According to r2SCAN, RaMn2Bi2 in I4/mmm has a net spin moment of 0.00 μB per atom. Experimentally, AlFe3 (Fm-3m) has a saturation moment per atom of 1.3 μB. According to LDA, cubic AlFe<sub>3</sub> in Fm-3m, no. 225 has a net spin moment of 1.47 μB per atom. At the rev-vdW-DF2 level, monoclinic Be<sub>2</sub>SrBr<sub>6</sub> in C2/m, no. 12 shows a net spin moment of 0.00 μB per atom. According to HSE06+D3, WO2I2 in C2/c has a net spin moment of 0.00 μB per atom. At the r2SCAN level, orthorhombic CoCs<sub>2</sub>O<sub>3</sub> in Cmcm, no. 63 shows a net spin moment of 0.00 μB per atom. According to r²SCAN+rVV10, orthorhombic CuK<sub>2</sub>P in Cmcm, no. 63 has a net spin moment of 0.00 μB per atom. According to r2SCAN, Pt2SeS in P-4m2 has a net spin moment of 0.00 μB per atom. According to r2SCAN, monoclinic KCd<sub>6</sub>P<sub>7</sub>O<sub>24</sub> in P2<sub>1</sub>/m, no. 11 has a net spin moment of 0.00 μB per atom. At the r2SCAN level, tetragonal PdNi<sub>2</sub>Mn<sub>3</sub>As<sub>3</sub> in I-4m2, no. 119 shows a net spin moment of 1.36 μB per atom. At the r2SCAN level, KTh2V3O12 in I41/a shows a net spin moment of 0.00 μB per atom. According to r2SCAN, tetragonal PaLaN<sub>2</sub>Se in P4mm, no. 99 has a net spin moment of 0.00 μB per atom. According to optB86b-vdW, alpha-SnO in P4/nmm has a net spin moment of 0.00 μB per atom.